First-principles data

At the r²SCAN+rVV10 level, Cs₃Np₃Se₈Zr (R3̄m, #166) shows a sizes of spin moments (with spin-orbit coupling, Np) of 3.57 μB and a net spin moment (with spin-orbit coupling) of 11.63 μB per formula unit.
At the r2SCAN meta-GGA level, Ca2RuIrO6 (C2/m) shows a sizes of spin moments (with spin-orbit coupling, Ru) of 1.04 μB.
At the r2SCAN meta-GGA level, LaPt₂Sc₂ (I4/mmm, #139) shows a sizes of spin moments (with spin-orbit coupling, La) of 0.05 μB and a net spin moment (with spin-orbit coupling) of 0.24 μB per formula unit.
According to r2SCAN meta-GGA, NpO₆Pb₂Sr (R3, #146) has a sizes of spin moments (with spin-orbit coupling, Np) of 0.95 μB and a net spin moment (with spin-orbit coupling) of 0.94 μB per formula unit.
At the r²SCAN+U level, Ba₂GdO₆U (C2/m, #12) shows a sizes of spin moments (with spin-orbit coupling, Gd) of 6.81 μB, a sizes of spin moments (with spin-orbit coupling, U) of 0.84 μB and a net spin moment (with spin-orbit coupling) of 7.92 μB per formula unit.
At the r2SCAN meta-GGA level, Ca₂NiRh₄Sb₃ (P4̄m2, #115) shows a sizes of spin moments (with spin-orbit coupling, Ni) of 0.75 μB and a net spin moment (with spin-orbit coupling) of 1.04 μB per formula unit.
According to r2SCAN meta-GGA, H₃O₃Yb (R3̄, #148) has a sizes of spin moments (with spin-orbit coupling, Yb) of 0.87 μB and a net spin moment (with spin-orbit coupling) of 0.92 μB per formula unit.
At the r²SCAN+U level, Bi₂O₂₄P₆V₃ (P1, #1) shows a sizes of spin moments (with spin-orbit coupling, V) of 0.80 μB and a net spin moment (with spin-orbit coupling) of 3.00 μB per formula unit.
According to r²SCAN+U+rVV10, Cl₄HgTlV (P2₁/m, #11) has a sizes of spin moments (with spin-orbit coupling, V) of 1.65 μB and a net spin moment (with spin-orbit coupling) of 2.00 μB per formula unit.
According to r²SCAN+U, Cs2NpI4Cl2 (C2/m) has a sizes of spin moments (with spin-orbit coupling, Np) of 2.79 μB.
According to r2SCAN meta-GGA, Cd₂CuF₉Tl₃ (C2/m, #12) has a sizes of spin moments (with spin-orbit coupling, Cu) of 0.77 μB and a net spin moment (with spin-orbit coupling) of 1.00 μB per formula unit.
According to r2SCAN meta-GGA, CoPdPt₂ (R3̄m, #166) has a sizes of spin moments (with spin-orbit coupling, Co) of 2.20 μB, a sizes of spin moments (with spin-orbit coupling, Pd) of 0.31 μB, a sizes of spin moments (with spin-orbit coupling, Pt) of 0.32 μB and a net spin moment (with spin-orbit coupling) of 3.01 μB per formula unit.
According to r²SCAN+rVV10, AmCl₆Cs₂ (I4/mmm, #139) has a sizes of spin moments (with spin-orbit coupling, Am) of 4.84 μB and a net spin moment (with spin-orbit coupling) of 4.85 μB per formula unit.
At the r2SCAN meta-GGA level, HfN₂NpTe (P2₁/m, #11) shows a sizes of spin moments (with spin-orbit coupling, Np) of 2.38 μB.
At the r2SCAN meta-GGA level, Zr6Au5In (Immm) shows a sizes of spin moments (with spin-orbit coupling, Zr) of 0.35 μB.
At the r²SCAN+rVV10 level, Ce₂Rb₂S₆U (C2/m, #12) shows a sizes of spin moments (with spin-orbit coupling, Ce) of 0.97 μB and a sizes of spin moments (with spin-orbit coupling, U) of 1.77 μB.